Computed values

r2SCAN+DMFT at 600 K run on AlN2Ti3 MAX phase (remark: with mostly assumed scattering) finished: paramagnetic DMFT electronic thermal conductivity at 600 K = 16.2 W/m·K